Simulation summary

Formula & Space group & System & Functional & Result \\
\hline
Fe7Ge & Fm-3m & - & DFT (PBEsol) & D(E) averaged from about 0.2 eV below to about 0.2 eV above EF 0.981 states/eV per atom; spin polarization P close to the Fermi level -30.90 %; maximum local spin moment 2.345 μ_B \\
LaIr2 & Fd-3m & on the lattice of NdIr2 & PBEsol+SOC & D(E) averaged from about 0.2 eV below to about 0.2 eV above EF 0.654 states/eV per atom \\
FeCo5Ga4 & P4/mmm & biaxial ε∥ = -0.8%, (100) plane & r2SCAN meta-GGA & D(E) averaged from about 0.2 eV below to about 0.2 eV above EF 0.351 states/eV per atom; spin polarization P close to the Fermi level 43.06 %; maximum local spin moment 2.978 μ_B \\
(110) TiIr2In surface & P4/mmm & 10.5 Å thick film & r2SCAN+rVV10 & D(E) averaged from about 0.2 eV below to about 0.2 eV above EF 0.550 states/eV per atom \\
Mn3Pb & P6_3/mmc & - & r2SCAN+rVV10 & D(E) averaged from about 0.2 eV below to about 0.2 eV above EF 0.719 states/eV per atom; spin polarization P close to the Fermi level -55.62 %; maximum local spin moment 3.998 μ_B \\
ReFe2In & Fm-3m & - & v2-sregTM & D(E) averaged from about 0.2 eV below to about 0.2 eV above EF 1.015 states/eV per atom; mean Fermi speed 2.268 10⁵ m/s; spin polarization P close to the Fermi level 2.89 %; maximum local spin moment 1.212 μ_B \\
Ga2PN & Amm2 & - & rev-vdW-DF2 & D(E) averaged from about 0.2 eV below to about 0.2 eV above EF 0.030 states/eV per atom \\
NiPtH6 & R-3 & - & DFT-LDA & D(E) averaged from about 0.2 eV below to about 0.2 eV above EF 0.152 states/eV per atom \\